Simulation summary

GeTaF₇ [#4] by r2SCAN+rVV10 => cell volume per atom 13.0 Å^3/atom
Y₂IrSn₄ [#38] by r2SCAN => bare conduction-electron plasma energy Ep 3.62 eV, lowest of the three principal unscreened plasma energies 2.40 eV, lowest plasmon energy 13.75 eV, solar absorptance αs (opaque) 46 %, visible light transmittance of a 10 nm film 22 %, bandwidth of hyperbolic dispersion 0.00 eV
CsO2Cl [Cmcm] by r2SCAN+D4 => softest optical mode frequency at q = 0 (negative if unstable) 25.71 cm-1, mean clamped-ion dielectric constant 2.541, static refractive index n(0) averaged over directions 1.594
BaSr₁₅ [#123] by r2SCAN => Sr–Sr nearest-neighbor distance 4.32 angstrom, dNN(Ba–Sr) 4.33 angstrom